Simulation summary

r²SCAN gives SrCrTeO₆ (P312) a band-gap shift per unit pressure of -1.8 meV/GPa, a calculated volumetric deformation potential of the energy gap of 0.17 eV, a calculated rate of change of the minimum vertical gap with the natural logarithm of volume of 0.22 eV, a slope of ln(magnetic moment) vs. ln(volume) of 0.25 and a bulk modulus of elasticity of 95.1 GPa.
r2SCAN+rVV10 gives PbSe2 (Pa-3) a band-gap shift per unit pressure of -62.2 meV/GPa, a calculated volumetric deformation potential of the energy gap of 2.70 eV, a calculated rate of change of the minimum vertical gap with the natural logarithm of volume of 1.91 eV and a bulk modulus of elasticity of 43.4 GPa.
r2SCAN+rVV10 predicts that AgBiS₂ (R3̄m) has a band-gap shift per unit pressure of 100 meV/GPa, a calculated volumetric deformation potential of the energy gap of -4.36 eV, a calculated rate of change of the minimum vertical gap with the natural logarithm of volume of 0.79 eV and a bulk modulus of elasticity of 43.4 GPa.
r2SCAN+U gives KMnCl3 (Pnma) a band-gap shift per unit pressure of -20.2 meV/GPa, a calculated volumetric deformation potential of the energy gap of 0.68 eV, a slope of ln(magnetic moment) vs. ln(volume) of 0.08 and a bulk modulus of elasticity of 33.8 GPa.
r2SCAN+rVV10 predicts that Y₂In₂SeS₃ (P3m1) has a band-gap shift per unit pressure of -55.8 meV/GPa, a calculated volumetric deformation potential of the energy gap of 2.54 eV and a bulk modulus of elasticity of 45.5 GPa.
r²SCAN gives ZnH₄C₄O₄ (C2/c) a band-gap shift per unit pressure of -419 meV/GPa, a calculated volumetric deformation potential of the energy gap of 2.59 eV, a calculated rate of change of the minimum vertical gap with the natural logarithm of volume of 2.31 eV and a bulk modulus of elasticity of 6.2 GPa.
r2SCAN+rVV10 gives Ba₃ThSe₇ (Imm2) a band-gap shift per unit pressure of -56.9 meV/GPa, a calculated volumetric deformation potential of the energy gap of 2.50 eV, a calculated rate of change of the minimum vertical gap with the natural logarithm of volume of 2.50 eV and a bulk modulus of elasticity of 43.8 GPa.
r2SCAN+rVV10 gives NOF (P2₁2₁2₁) a band-gap shift per unit pressure of -151 meV/GPa, a calculated volumetric deformation potential of the energy gap of 1.67 eV, a calculated rate of change of the minimum vertical gap with the natural logarithm of volume of 1.20 eV and a bulk modulus of elasticity of 11.0 GPa.
r²SCAN predicts that Sr(BF4)(PF6) (P-62m) has a band-gap shift per unit pressure of 85.5 meV/GPa, a calculated volumetric deformation potential of the energy gap of -4.02 eV, a calculated rate of change of the minimum vertical gap with the natural logarithm of volume of -4.02 eV and a bulk modulus of elasticity of 47.0 GPa.
r²SCAN gives CsIO₃ (R3m) a band-gap shift per unit pressure of -146 meV/GPa, a calculated volumetric deformation potential of the energy gap of 3.33 eV, a calculated rate of change of the minimum vertical gap with the natural logarithm of volume of 3.33 eV and a bulk modulus of elasticity of 22.8 GPa.
r²SCAN predicts that SrCa₃Ge₂ (Pmc2₁) has a band-gap shift per unit pressure of -26.9 meV/GPa, a calculated volumetric deformation potential of the energy gap of 1.00 eV, a calculated rate of change of the minimum vertical gap with the natural logarithm of volume of 1.00 eV and a bulk modulus of elasticity of 37.1 GPa.
r2SCAN+rVV10 gives Na₅H₂₉I₂O₂₄ (P1̄) a band-gap shift per unit pressure of -67.3 meV/GPa, a calculated volumetric deformation potential of the energy gap of 1.41 eV, a calculated rate of change of the minimum vertical gap with the natural logarithm of volume of 1.44 eV and a bulk modulus of elasticity of 20.9 GPa.